Formula & Symmetry & Case & Theory & Remark & Result \\
\hline
Cd2OTe & No. 122 & temperature: 300 & HSE06+D3 & - & HSE06 BTE lattice thermal conductivity κL in the best-conducting direction at room temperature 2.21 W/m·K; isotropic average of κl at room temperature in the absence of isotopic disorder (HSE06 Boltzmann transport calculation) 2.17 W/m·K; 4ph share of the total scattering rate of heat-carrying phonons at room temperature (HSE06 phonon BTE) 17.6 %; Λ at κ_cum/κL = 0.5 (HSE06 phonon BTE, 300 K) 23.2 nm; HSE06 lattice thermal conductivity in the a direction at room temperature from the phonon BTE 2.21 W/m·K; κph,b (300 K, HSE06 BTE) 2.21 W/m·K \\
CaCo2GeO6 & C2/m & temperature: 300 & HSE06 & - & HSE06 BTE lattice thermal conductivity κL in the best-conducting direction at room temperature 29.49 W/m·K; isotropic average of κl at room temperature in the absence of isotopic disorder (HSE06 Boltzmann transport calculation) 22.38 W/m·K; 4ph share of the total scattering rate of heat-carrying phonons at room temperature (HSE06 phonon BTE) 4.0 %; Λ at κ_cum/κL = 0.5 (HSE06 phonon BTE, 300 K) 43.8 nm; HSE06 lattice thermal conductivity in the a direction at room temperature from the phonon BTE 29.49 W/m·K; κph,b (300 K, HSE06 BTE) 28.61 W/m·K \\
GdYCu2O4 & No. 166 & temperature: 300 & HSE06 & without scattering by spins & HSE06 BTE lattice thermal conductivity κL in the best-conducting direction at room temperature 32.03 W/m·K; isotropic average of κl at room temperature in the absence of isotopic disorder (HSE06 Boltzmann transport calculation) 22.46 W/m·K; HSE06 lattice thermal conductivity in the a direction at room temperature from the phonon BTE 17.11 W/m·K; κph,b (300 K, HSE06 BTE) 17.11 W/m·K; κL along c at room temperature (HSE06, phonon BTE) 32.03 W/m·K \\
CdAlBiTe & No. 29 & temperature: 300 & HSE06 & - & HSE06 BTE lattice thermal conductivity κL in the best-conducting direction at room temperature 4.33 W/m·K; isotropic average of κl at room temperature in the absence of isotopic disorder (HSE06 Boltzmann transport calculation) 3.86 W/m·K; 4ph share of the total scattering rate of heat-carrying phonons at room temperature (HSE06 phonon BTE) 16.0 %; Λ at κ_cum/κL = 0.5 (HSE06 phonon BTE, 300 K) 161.3 nm; HSE06 lattice thermal conductivity in the a direction at room temperature from the phonon BTE 3.65 W/m·K; κph,b (300 K, HSE06 BTE) 3.51 W/m·K \\
Sc6ReO12 & R-3 & temperature: 300 & HSE06 & without scattering by spins & HSE06 BTE lattice thermal conductivity κL in the best-conducting direction at room temperature 5.22 W/m·K; isotropic average of κl at room temperature in the absence of isotopic disorder (HSE06 Boltzmann transport calculation) 4.35 W/m·K; HSE06 lattice thermal conductivity in the a direction at room temperature from the phonon BTE 3.92 W/m·K; κph,b (300 K, HSE06 BTE) 3.92 W/m·K; κL along c at room temperature (HSE06, phonon BTE) 5.22 W/m·K \\